DFT results

Compound	Symmetry	Functional	Result
KBeGaBr4	P21/m	r2SCAN+rVV10	convex hull distance ΔE_hull 56 meV atom⁻¹; atomization energy per atom 3.18 eV atom⁻¹; mass density 3.62 g/cm3
Mg2PtSn2	C2/m	DFT-r2SCAN	avg. Bader vol. (Mg) 7.2 Å^3; avg. Bader vol. (Pt) 33.1 Å^3; avg. Bader vol. (Sn) 31.3 Å^3
Ta2CrAl3	R-3m	r2SCAN+SOC	MAE/V 0.90 MJ/m³; magnetic anisotropy energy (MAE) 0.52 meV per magnetic atom
In4Al2B2SbAs7	Cm	DFT-r2SCAN	enthalpy of formation -0.12 eV atom⁻¹
InGaS3	P1	r2SCAN+rVV10	convex hull distance ΔE_hull 51 meV atom⁻¹; atomization energy per atom 3.73 eV atom⁻¹; mass density 4.09 g/cm3
Sr2HoBiO6	P21/c	DFT-r2SCAN	enthalpy of formation -2.69 eV atom⁻¹
CaIrZn4	Pmma	DFT-r2SCAN	Ca 3d partial density of states at the Fermi level per eV per Ca atom 0.44; Ir 5d partial density of states at the Fermi level per eV per Ir atom 0.38; Zn 3d partial density of states at the Fermi level per eV per Zn atom 0.007
CaLaCuSe3	Cmcm	r2SCAN+rVV10	convex hull distance ΔE_hull 53 meV atom⁻¹; atomization energy per atom 4.87 eV atom⁻¹; mass density 5.34 g/cm3